Calculated properties

We ran r2SCAN+U on MnTiO3 in R3c and found that its total magnetic moment per formula unit is 0.00 μB. When Fe5Pd in P4/mmm is calculated with DFT-r2SCAN (remark: the magnetic order is undecided), the total magnetic moment per formula unit is 14.47 μB. We ran r2SCAN+rVV10 on MgSb₂Sn in R3m, No. 160 and found that its total magnetic moment per formula unit is 0.00 μB. When MoS₁₆Te₇ in R3̄m, No. 166 is calculated with HSE06+D3, the total magnetic moment per formula unit is 2.00 μB.